Calculated properties

Formula, Space group, System, Method, Result
IrNb3Te6, P6322, -, DFT-r2SCAN, shortest Ir–Te distance 2.70 Å; shortest Nb–Te distance 2.79 Å
Nb4SiSb2, I4/mcm, -, DFT-r2SCAN, dNN(Si–Si) 2.46 Å; shortest Nb–Si distance 2.62 Å; shortest Nb–Sb distance 2.85 Å
I-copper tungsten selenide, -, hole transport, HSE06 + SOC, maximum PF/τ at 300 K with a Seebeck coefficient of at least 100 μV/K in magnitude 11 ×10¹⁰ W/(m K² s)
Ba5In4Bi5, P4nc, -, r²SCAN+rVV10, shear modulus 13.6 GPa; Young's modulus (Y) 36.1 GPa; lateral contraction ratio ν 0.32; crystal density 7.15 g/cm^3; bulk modulus (K) 33.8 GPa; Ranganathan–Ostoja-Starzewski anisotropy index 0.55